First-principles data

At the r²SCAN+rVV10 level, Rb2SiCl5F (space group I4mm, no. 107) shows a mean Bader effective charge QB of Rb of 0.88 e, a mean Bader effective charge QB of Si of 3.00 e, a mean Bader effective charge QB of Cl of -0.77 e and a mean Bader effective charge QB of F of -0.89 e.
At the r²SCAN level, antiperovskite ZnMn3N shows a mean Bader effective charge QB of Mn of 0.71 e, a mean Bader effective charge QB of Zn of -0.46 e and a mean Bader effective charge QB of N of -1.68 e.
According to r²SCAN, Ba2ZnSn (space group P21/m) has a mean Bader effective charge QB of Ba of 1.16 e, a mean Bader effective charge QB of Zn of -0.74 e and a mean Bader effective charge QB of Sn of -1.58 e.
According to r²SCAN, MgAu3In5 (space group C2/c) has a mean Bader effective charge QB of Mg of 1.57 e, a mean Bader effective charge QB of Au of -1.38 e and a mean Bader effective charge QB of In of 0.51 e.
At the r²SCAN level, Al2AuMg (space group Cmcm, no. 63) shows a mean Bader effective charge QB of Mg of 1.60 e, a mean Bader effective charge QB of Au of -3.73 e and a mean Bader effective charge QB of Al of 1.07 e.
At the r²SCAN level, BaNi2Cu (space group R3m) shows a mean Bader effective charge QB of Ba of 1.17 e, a mean Bader effective charge QB of Ni of -0.41 e and a mean Bader effective charge QB of Cu of -0.35 e.
At the r²SCAN level, Ru3NiAs6P2 (space group P2/m, no. 10) shows a mean Bader effective charge QB of Ni of 0.14 e, a mean Bader effective charge QB of Ru of 0.09 e, a mean Bader effective charge QB of As of -0.02 e and a mean Bader effective charge QB of P of -0.14 e.
At the r²SCAN+rVV10 level, C14H18BrNOS (space group P21, no. 4) shows a mean Bader effective charge QB of C of 0.11 e, a mean Bader effective charge QB of H of 0.06 e, a mean Bader effective charge QB of O of -1.25 e, a mean Bader effective charge QB of N of -1.31 e, a mean Bader effective charge QB of S of -0.01 e and a mean Bader effective charge QB of Br of -0.08 e.
At the r²SCAN+U+rVV10 level, MnZrF6 (space group C2/m) shows a mean Bader effective charge QB of Mn of 1.68 e, a mean Bader effective charge QB of Zr of 2.89 e and a mean Bader effective charge QB of F of -0.76 e.
At the r²SCAN level, Sn3TiLa (space group P63/mmc, no. 194) shows a mean Bader effective charge QB of La of 1.47 e, a mean Bader effective charge QB of Ti of 1.07 e and a mean Bader effective charge QB of Sn of -0.85 e.
According to r²SCAN, AgPt3B (space group Imm2, no. 44) has a mean Bader effective charge QB of Pt of -0.28 e, a mean Bader effective charge QB of Ag of 0.34 e and a mean Bader effective charge QB of B of 0.49 e.
At the r²SCAN level, AgSc(SeO4)2 (space group R-3) shows a mean Bader effective charge QB of Ag of 0.78 e, a mean Bader effective charge QB of Sc of 2.21 e, a mean Bader effective charge QB of Se of 3.00 e and a mean Bader effective charge QB of O of -1.12 e.
According to r²SCAN, ScMgPd14 (space group P4/mmm) has a mean Bader effective charge QB of Sc of 1.66 e, a mean Bader effective charge QB of Mg of 1.62 e and a mean Bader effective charge QB of Pd of -0.23 e.
At the r²SCAN level, GaInCu (space group Pmmm, no. 47) shows a mean Bader effective charge QB of Cu of -0.27 e, a mean Bader effective charge QB of In of 0.15 e and a mean Bader effective charge QB of Ga of 0.11 e.
According to r²SCAN, Nb2Mn4Ga3C3 (space group C2/c) has a mean Bader effective charge QB of Nb of 1.44 e, a mean Bader effective charge QB of Mn of 0.80 e, a mean Bader effective charge QB of Ga of -0.45 e and a mean Bader effective charge QB of C of -1.57 e.
At the r²SCAN+U level, Cr8FeMg3O16 (space group P1, no. 1) shows a mean Bader effective charge QB of Mg of 1.75 e, a mean Bader effective charge QB of Fe of 1.45 e, a mean Bader effective charge QB of Cr of 1.85 e and a mean Bader effective charge QB of O of -1.34 e.
At the r²SCAN level, ZrAu2Zn8 (space group Immm) shows a mean Bader effective charge QB of Zr of 1.41 e, a mean Bader effective charge QB of Au of -0.95 e and a mean Bader effective charge QB of Zn of 0.06 e.
At the r²SCAN level, La6AgAl (space group I4/mmm) shows a mean Bader effective charge QB of La of 0.43 e, a mean Bader effective charge QB of Ag of -1.25 e and a mean Bader effective charge QB of Al of -1.33 e.
At the r²SCAN+rVV10 level, ScSrNaCl6 (space group P-31c, no. 163) shows a mean Bader effective charge QB of Na of 0.90 e, a mean Bader effective charge QB of Sr of 1.63 e, a mean Bader effective charge QB of Sc of 2.02 e and a mean Bader effective charge QB of Cl of -0.76 e.
At the r²SCAN+rVV10 level, Ga2La6ON (space group Fm-3m, no. 225) shows a mean Bader effective charge QB of La of 1.17 e, a mean Bader effective charge QB of Ga of -1.83 e, a mean Bader effective charge QB of O of -1.48 e and a mean Bader effective charge QB of N of -1.86 e.
At the r²SCAN level, LaYRhPd (space group Amm2) shows a mean Bader effective charge QB of La of 1.31 e, a mean Bader effective charge QB of Y of 1.62 e, a mean Bader effective charge QB of Rh of -1.54 e and a mean Bader effective charge QB of Pd of -1.39 e.
At the r²SCAN+rVV10 level, C6H3KN2O4 (space group Cc, no. 9) shows a mean Bader effective charge QB of K of 0.90 e, a mean Bader effective charge QB of C of 0.97 e, a mean Bader effective charge QB of O of -1.26 e, a mean Bader effective charge QB of N of -1.27 e and a mean Bader effective charge QB of H of 0.30 e.
At the r²SCAN+rVV10 level, InRbCs2Sb2 (space group Ibam, no. 72) shows a mean Bader effective charge QB of Cs of 0.70 e, a mean Bader effective charge QB of Rb of 0.70 e, a mean Bader effective charge QB of In of 0.40 e and a mean Bader effective charge QB of Sb of -1.25 e.
According to r²SCAN, Ga2PdIrBa (space group P4/nmm, no. 129) has a mean Bader effective charge QB of Ba of 1.27 e, a mean Bader effective charge QB of Ir of -1.33 e, a mean Bader effective charge QB of Pd of -0.68 e and a mean Bader effective charge QB of Ga of 0.37 e.
At the r²SCAN level, Mo6W5Ta (space group Immm, no. 71) shows a mean Bader effective charge QB of Ta of 0.73 e, a mean Bader effective charge QB of W of -0.10 e and a mean Bader effective charge QB of Mo of -0.04 e.
At the r²SCAN level, Zn6ZrSc (space group P-6m2, no. 187) shows a mean Bader effective charge QB of Sc of 1.48 e, a mean Bader effective charge QB of Zr of 1.36 e and a mean Bader effective charge QB of Zn of -0.47 e.
According to r²SCAN, LaYbS3 (space group Cmcm) has a mean Bader effective charge QB of La of 1.94 e, a mean Bader effective charge QB of Yb of 1.85 e and a mean Bader effective charge QB of S of -1.26 e.
At the r²SCAN level, AcCu3Rb2F12 (space group R-3m, no. 166) shows a mean Bader effective charge QB of Rb of 0.93 e, a mean Bader effective charge QB of Cu of 1.55 e, a mean Bader effective charge QB of Ac of 2.50 e and a mean Bader effective charge QB of F of -0.75 e.
According to r²SCAN, YPd4Au3O12 (space group Im-3) has a mean Bader effective charge QB of Y of 2.31 e, a mean Bader effective charge QB of Pd of 1.30 e, a mean Bader effective charge QB of Au of 1.17 e and a mean Bader effective charge QB of O of -0.92 e.
At the r²SCAN level, IrAlTlO6 (space group P-31c, no. 163) shows a mean Bader effective charge QB of Tl of 1.74 e, a mean Bader effective charge QB of Al of 2.59 e, a mean Bader effective charge QB of Ir of 2.29 e and a mean Bader effective charge QB of O of -1.10 e.
According to r²SCAN, MgPoB2O6 (space group R-3, no. 148) has a mean Bader effective charge QB of Mg of 1.78 e, a mean Bader effective charge QB of B of 2.41 e, a mean Bader effective charge QB of Po of 2.53 e and a mean Bader effective charge QB of O of -1.52 e.
According to r²SCAN, BaScZn2 (space group P4/mmm) has a mean Bader effective charge QB of Ba of 0.98 e, a mean Bader effective charge QB of Sc of 1.43 e and a mean Bader effective charge QB of Zn of -1.21 e.